PtAl6Ge2 (P-62m); DFT-r2SCAN; cell volume V 151.1 Å³; number of atoms in the cell 9
Ga5As4Sb (R3m); DFT (LDA); cell volume V (hexagonal axes) 696.5 Å³; number of atoms in the cell 30; volume per atom 23.22 Å³